DFT results

Mn5Si3-type Zr5Si3 (space group P63/mcm) by r²SCAN -> unit-cell volume (Z = 2) 308.6 Å³